Calculated properties

compound; space group; case; method; remark; surface energy γ [J/m2]
AcNiSb; F-43m; (110) surface, no spin; r2SCAN meta-GGA; -; 0.84
(211)-oriented spinel ZnRh2O4 surface; -; -; r2SCAN+rVV10; may be polar; 2.16
Ca2InTaO6; P21/c; (010) surface; r2SCAN+rVV10; -; 1.61
(001)-oriented BaAu2O4 surface; I41/a; terminated by half a layer of Au over 2 O; r2SCAN meta-GGA; -; 1.36
(02-27)-oriented Sc2GaS4 surface; R-3m; -; r2SCAN meta-GGA; -; 0.42
(001)-oriented NaSr15Ir8Ta8O48 surface; I-4; -; r2SCAN meta-GGA; -; 1.42
(010)-oriented Al2Si2O7 surface; P21/c; 9.3 Å film; HSE06 hybrid DFT; -; 1.12
Sr3Al10Si2; I4/mmm; (101) surface; r2SCAN meta-GGA; -; 0.81
(001)-oriented calcium ferrite-type SrIn2O4 surface; -; -; r2SCAN+rVV10; -; 1.42
(10-10)-oriented YPtNi surface; P-62m; 17.6 Å film; DFT (PBEsol); -; 1.78
UB12; Fm-3m; (210) surface; r2SCAN meta-GGA; -; 3.16
(0001)-oriented HfNi3 surface; R-3m; terminated by Hf over 3 Ni; r2SCAN meta-GGA; -; 2.39